Computed values

1. rhombohedral NaSbTe2 (space group R3m): DFT (PBEsol) elastic Debye temperature θD 172.3 K
2. quaternary Heusler MnRhCoSn (space group F-43m): r2SCAN meta-GGA elastic Debye temperature θD 380.6 K
3. tetragonal LaCePt8 intermetallic (space group P4/mmm), 1:1 superlattice: DFT (PBEsol) elastic Debye temperature θD 168.0 K
4. trigonal SrSnP2O8 (space group P-3): HSE06 hybrid DFT elastic Debye temperature θD 383.1 K
5. tetragonal AlSnSe2 (aluminum tin selenide) (space group I4/mcm): DFT (PBEsol) elastic Debye temperature θD 192.7 K
6. orthorhombic Pd5Mg intermetallic (space group Cmmm): DFT (PBEsol) elastic Debye temperature θD 325.2 K
7. CdB2SiO6 (space group R-3): HSE06 hybrid DFT elastic Debye temperature θD 670.5 K
8. trigonal LuIn2GaN4 (lutetium indium gallium nitride) (space group P3m1): DFT (PBEsol) elastic Debye temperature θD 357.4 K
9. orthorhombic Ti3ZrC3 (titanium zirconium carbide) (space group Cmcm): DFT (PBEsol) elastic Debye temperature θD 726.8 K
10. orthorhombic LiSi2Sb3 (space group Imm2): DFT (PBEsol) elastic Debye temperature θD 221.1 K
11. rhombohedral MgAl2SiO6 (space group R-3): DFT (PBEsol) elastic Debye temperature θD 952.5 K
12. RbLuTe2 (space group R-3m): DFT (PBEsol) elastic Debye temperature θD 177.4 K
13. cubic BaCaY4O8 (barium calcium yttrium oxide) (space group F-43m): HSE06 hybrid DFT elastic Debye temperature θD 392.5 K
14. tetragonal GaAl2P2Sb (space group I-4m2): DFT (PBEsol) elastic Debye temperature θD 379.5 K
15. rhombohedral silver aluminium telluride (space group R-3m): DFT (PBEsol) elastic Debye temperature θD 226.6 K
16. tetragonal Ba2NaAuO4 (barium sodium gold oxide) (space group P4/mmm): DFT (PBEsol) elastic Debye temperature θD 333.6 K